- Ag3GeS4 (space group I-42m): r2SCAN energy above the ground-state hull 32 meV/atom, E_coh 3.26 eV per atom, total DOS at the Fermi energy 0.95 per eV per atom, Sommerfeld constant without mass enhancement 17.92 mJ/(mol K²), calculated density 4.87 g cm⁻³
- PrPtGa (space group Pnma): r2SCAN (remark: 4f levels left out) energy above the ground-state hull 0.0 meV/atom, total DOS at the Fermi energy 0.54 per eV per atom, Sommerfeld constant without mass enhancement 3.84 mJ/(mol K²), calculated density 10.64 g cm⁻³, formation energy per atom including spin-orbit coupling -1.087 eV per atom